When Sr₂GaAl₂ (C2/m, No. 12) is calculated with r²SCAN, the cell volume V is 583.2 Å³, the number of atoms in the cell is 20 and the volume per atom is 29.16 Å³.
When BeAl₂Te₂Se₂ (P1, No. 1) is calculated with r2SCAN+rVV10, the cell volume V (7 atoms) is 177.4 Å³.
We ran PBEsol on AgNa₂AsS₄ (Pmn2₁, No. 31) and found that its cell volume V is 390.4 Å³ and its number of atoms in the cell is 16.
When CoNiCu (C2) is calculated with PBEsol, the cell volume V is 128.3 Å³ and the number of formula units Z is 4.
We ran PBE+D3(BJ) on Zr₂TiSSe₅ (Cm, No. 8) and found that its cell volume V (18 atoms) is 408.3 Å³.
We ran r²SCAN on YScH2O2 (P-4m2) and found that its cell volume V (Z = 1) is 65.94 Å³.
When TlGaTe2 (I4/mcm) is calculated with r²SCAN, the cell volume V (Z = 4) is 504.3 Å³.
When VOF (P2/m) is calculated with r2SCAN+U, the cell volume V is 197.5 Å³ and the number of atoms in the cell is 18.
We ran vdW-DF-cx on RhZnCu₄ (F-43m, No. 216) and found that its cell volume V is 296.8 Å³ and its number of formula units Z is 4.
When Zr₂AuC (P6₃/mmc, No. 194) is calculated with r2SCAN+SOC, the cell volume V (Z = 2) is 135.6 Å³.
When ZrScP₄ (P6/mmm, No. 191) is calculated with HSE06, the cell volume V is 97.95 Å³ and the number of formula units Z is 1.
When LaMg₂InSn (Cmcm, No. 63) is calculated with r²SCAN, the cell volume V is 526.6 Å³, the number of formula units Z is 4 and the volume per atom is 26.33 Å³.
We ran LDA on Ni₂SiAl (P4/mmm, No. 123) and found that its cell volume V (Z = 1) is 43.26 Å³.
We ran PET-OMAD-S (machine-learned potential) on AgAlSiS₄ (C2, No. 5) and found that its cell volume V (42 atoms) is 895.6 Å³.
When Lu3Sc3Al2N (Fmm2) is calculated with PET-OMAD-S (machine-learned potential), the cell volume V (36 atoms) is 730.1 Å³.
We ran HSE06+D3(BJ) on NiSe₂ (nickel diselenide) (P6₃mc, No. 186) and found that its cell volume V (6 atoms) is 104.3 Å³.
When Cs2CuInCl6 (Fm-3m) is calculated with HSE06, the cell volume V (Z = 4) is 1101 Å³ and the volume per atom is 27.52 Å³.
We ran r2SCAN+rVV10 on Cs2AgBiCl6 (P-3m1) and found that its cell volume V is 305.4 Å³ and its number of formula units Z is 1.
We ran MACE-MPA-0 (machine-learned potential) on CuAlO₂ (copper(I) aluminate) (P4mm, No. 99) and found that its cell volume V is 46.30 Å³ and its number of atoms in the cell is 4.
When cotunnite-type barium dibromide is calculated with PET-OMat-S (machine-learned potential), the cell volume V (Z = 4) is 430.5 Å³.
We ran r²SCAN on PdPtSi₂ (Pmc2₁, No. 26) and found that its cell volume V (8 atoms) is 119.4 Å³.
When Zr4Cd (I4/mmm) is calculated with HSE06, the cell volume V (Z = 2) is 227.3 Å³.
We ran PBEsol on FrRuF₆ (R-3m, No. 166) and found that its cell volume V (hexagonal axes) is 466.0 Å³, its number of formula units Z is 3 and its volume per atom is 19.42 Å³.
We ran r²SCAN on WFe₄Ni (F-43m, No. 216) and found that its cell volume V (Z = 4) is 286.6 Å³ and its volume per atom is 11.94 Å³.
We ran PBEsol on AlGaO₃ (R3c, No. 161) and found that its cell volume V (hexagonal axes, Z = 6) is 273.9 Å³ and its volume per atom is 9.129 Å³.
When Bi2In2Sb2Se9 (C2/m) is calculated with HSE06+D3, the cell volume V (Z = 2) is 822.1 Å³.
We ran LDA on ScAg₂Ga (Fm-3m, No. 225) and found that its cell volume V is 264.0 Å³ and its number of atoms in the cell is 16.
We ran r2SCAN+D3(BJ) on Ti4SnGeAs2Te4 (I-42m) and found that its cell volume V is 482.0 Å³, its number of formula units Z is 2 and its volume per atom is 20.08 Å³.
When MgRh₆SiP₃ (P-6m2, No. 187) is calculated with r2SCAN+rVV10, the cell volume V (11 atoms) is 150.4 Å³ and the volume per atom is 13.67 Å³.
When TaVO₅ (P2₁/m, No. 11) is calculated with r²SCAN, the cell volume V (Z = 2) is 180.4 Å³ and the volume per atom is 12.89 Å³.
We ran r²SCAN on Ba4CaMg5 (P4/mmm) and found that its cell volume V is 397.3 Å³ and its number of formula units Z is 1.
When NbCo₂Pt (I4/mmm, No. 139) is calculated with r²SCAN, the cell volume V (8 atoms) is 110.9 Å³ and the volume per atom is 13.86 Å³.